| Formula | Symmetry | Method | Result |
|---|---|---|---|
| BaO3Zr | Cmmm, No. 65 | r²SCAN+D3(BJ) | unit cell volume (Z = 4) 302.1 Å³ |
| Ag2GeHgSe2Te2 | C2, No. 5 | r²SCAN+rVV10 | unit-cell volume (Z = 2) 453.3 Å³; volume per atom 28.33 Å³ |